Simulation summary

| formula | space group | system | functional | result | experimental value |
|---|---|---|---|---|---|
| PrBr3 | #176 | holes | HSE06 | Seebeck coefficient at 900 K (doping 1e+18 per cm³) 842 μV/K; Seebeck coefficient at 900 K (doping 1e+19 per cm³) 643 μV/K; Seebeck coefficient at 900 K (doping 1e+20 per cm³) 445 μV/K; Seebeck coefficient at 900 K (doping 1e+21 per cm³) 247 μV/K | - |
| ordered Na0.625Li0.375Cl | #166 | - | r2SCAN with spin–orbit coupling | valence spin splitting 0.00 meV; valence spin splitting coefficient α 0.00 eV Å; conduction spin splitting 0.00 meV; conduction spin splitting coefficient α 0.00 eV Å | - |
| ordered In0.5Al0.5N | #31 | - | PET-MAD-S 1.6 (machine-learned potential) | volume 13 Å³/atom | - |
| double perovskite La2NiMnO6 | #14 | - | r2SCAN+U | site moments (Ni) 1.64 μB; site moments (Mn) 2.73 μB | La2NiMnO6 (double perovskite): ordered moment = 1.9 μB (ceramic, for Ni, neutron diffraction), ordered moment = 3 μB (ceramic, for Mn, neutron diffraction) |
| NaYFe2C4 | #38 | - | r2SCAN | shear modulus 60 GPa; Young's modulus 146 GPa | - |
| La2ZnCoO6 | #148 | - | r2SCAN+U | rms displacement at 298 K (La, c) 0.073 Å; rms displacement at 298 K (La, perpendicular to c) 0.074 Å; rms displacement at 298 K (Zn, c) 0.067 Å; rms displacement at 298 K (Zn, perpendicular to c) 0.068 Å; rms displacement at 298 K (Co, c) 0.055 Å; rms displacement at 298 K (Co, perpendicular to c) 0.055 Å | - |
| Sc2CSb | #166 | - | r2SCAN | volume 18 Å³/atom | - |
| CoO | #166 | - | r2SCAN+U shifted to the HSE06 gap | onset of direct absorption at 10 per μm 4.59 eV; direct absorption at 589 nm 0.00 per μm; efficiency of an ideal solar cell 0.5 μm thick by direct absorption 0.0 % | - |
| Y2S3 | #12 | using the Sc2S3 cell parameters | PBEsol | lowest optical phonon at the zone centre (negative if imaginary) 98.83 cm⁻¹ | - |
| Ba2Pd6AgGe | C2/m | - | r2SCAN | shear modulus 28.1 GPa; Young's modulus 74.5 GPa; Poisson ratio 0.33; density 8.17 g/cm³; hydrostatic bulk modulus 69.7 GPa; universal anisotropy index 0.24 | - |
| AcAlO3 | Pm-3m | temperature: 300 | HSE06 | lattice thermal conductivity in its best direction at 300 K by the Boltzmann equation in HSE06 15.09 W/(m K); mean lattice thermal conductivity with one isotope of each element at 300 K by the Boltzmann equation in HSE06 15.11 W/(m K); share of the heat-carrying phonons' scattering that is by four-phonon collisions at 300 K by the Boltzmann equation in HSE06 5.4 %; free path beyond which half of the heat is carried at 300 K by the Boltzmann equation in HSE06 15.0 nm; lattice thermal conductivity along a at 300 K by the Boltzmann equation in HSE06 15.09 W/(m K); lattice thermal conductivity along b at 300 K by the Boltzmann equation in HSE06 15.09 W/(m K) | - |
| orthorhombic Cu3Al(001) on cubic ScAl3(111) | - | - | r2SCAN+rVV10 | work of separation 2.77 J/m²; shortest distance across 2.44 Å; contact potential 0.439 eV | - |